Computed values

Formula  Space group  System  Method  Remark  Result
Cd3HgSb4As4  R3m, no. 160  biaxially strained by +4.5% in the (0001) plane  AM05  doubtful  strain energy per atom 20.54 meV per atom
indium aluminum oxide InAlO3  R3c, no. 161  biaxially strained by -2% in the (10-10) plane  r2SCAN  -  strain energy per atom 8.919 meV per atom; average of the two in-plane principal stresses (tension taken as positive) -7.159 GPa
rock-salt ScSe  -  biaxially strained by +1.5% in the (110) plane  SevenNet-l3i5 (machine-learned potential)  -  strain energy per atom 3.091 meV per atom; average of the two in-plane principal stresses (tension taken as positive) 1.587 GPa
aluminum bismuth sulfide AlBiS  Cmc21, no. 36  biaxially strained by -3% in the (001) plane  SOGGA  doubtful  strain energy per atom 15.18 meV per atom